First-principles data

PET-OMAD-S (machine-learned potential) gives SrSnBi2 [I4/mmm] a cell volume of 480.5 Å³ and a number of atoms in the cell of 16.